First-principles data

Formula & Symmetry & System & Theory & Remark & Result \\
\hline
Ba3ZnSi3 & Imm2 & - & r2SCAN meta-GGA & - & elastic stiffness constant C11 90.6 GPa; elastic stiffness constant C12 14.8 GPa; elastic stiffness constant C13 16.0 GPa; elastic stiffness constant C22 77.5 GPa; elastic stiffness constant C23 24.7 GPa; elastic stiffness constant C33 64.6 GPa \\
Ru4TiV3 & Pmmm, no. 47 & - & r2SCAN meta-GGA & - & shortest V–Ru bond length 2.58 Å; shortest Ti–Ru bond length 2.61 Å \\
zinc oxide (ZnO) & - & Ga-vacancy pair (Ga(Zn)–V(O)) & PBE0 & - & pairing energy for (Ga(Zn)-V(O))^3+ from Ga(Zn)^1+ + V(O)^2+ (> 0 is attractive) -1.15 eV; pairing energy for (Ga(Zn)-V(O))^1+ from Ga(Zn)^1+ + V(O)^0 (> 0 is attractive) -0.41 eV \\
AgAl2SrZn & Imm2, no. 44 & - & BLYP & - & N(E) within ~0.2 eV of E_F 0.508 states/eV per atom \\
NaSbP2S6 & P21 & - & r2SCAN meta-GGA & signs depend on the cell's orientation & piezoelectric tensor component e34 0.08 C/m2; piezoelectric tensor component e36 -0.01 C/m2 \\
ordered Ba0.5Sr0.5Te & R-3m, no. 166 & ε_[11-20] = -1.5%, uniaxial & r2SCAN meta-GGA & - & static k value 11 \\
P4ReTaW2 & P-6m2, no. 187 & - & DFT (PBEsol) & - & lowest q = 0 optical phonon frequency ν_opt (minus sign if imaginary) 95.19 cm⁻¹; basal-plane ρ_e-ph at 300 K 27.00 μΩ cm; total EPC strength λ 0.469; electron mean free path (EMFP) at 300 K 5.284 nm \\
hexagonal SrCuAs(10-12)/cubic CdS(110) interface & - & - & r2SCAN+rVV10 with HSE06 band edges & - & valence-band edge of SrCuAs above that of CdS 2.18 eV; conduction-band edge of SrCuAs above that of CdS 0.592 eV \\